Calculated properties

We ran DFT-r2SCAN on CaMg2Sn2 (I4/mmm) and found that its reflectance at 450 nm is 49 %, its reflectance at 550 nm is 56 %, its reflectance at 633 nm is 55 % and its reflectance at 650 nm is 54 %. When AuLa2Sn (Amm2, No. 38) is calculated with DFT-r2SCAN, the reflectance at 450 nm is 47 %, the reflectance at 550 nm is 50 %, the reflectance at 633 nm is 49 % and the reflectance at 650 nm is 50 %. We ran DFT-r2SCAN on CuS4SbSn (Imma, No. 74) and found that its reflectance at 450 nm is 42 %, its reflectance at 550 nm is 35 %, its reflectance at 633 nm is 32 % and its reflectance at 650 nm is 31 %. We ran DFT-r2SCAN on Sr2PdAl6 (P-3m1) and found that its reflectance at 450 nm is 59 %, its reflectance at 550 nm is 59 %, its reflectance at 633 nm is 61 % and its reflectance at 650 nm is 62 %. We ran DFT-r2SCAN on FeCoAl2 (P4/mmm) and found that its reflectance at 450 nm is 43 %, its reflectance at 550 nm is 51 %, its reflectance at 633 nm is 54 % and its reflectance at 650 nm is 54 %. When CoRhScZr (F-43m, No. 216) is calculated with DFT-r2SCAN, the reflectance at 450 nm is 42 %, the reflectance at 550 nm is 47 %, the reflectance at 633 nm is 53 % and the reflectance at 650 nm is 52 %. When InPdZn2 (P6_3/mmc, No. 194) is calculated with DFT-r2SCAN, the reflectance at 450 nm is 68 %, the reflectance at 550 nm is 67 %, the reflectance at 633 nm is 60 % and the reflectance at 650 nm is 59 %.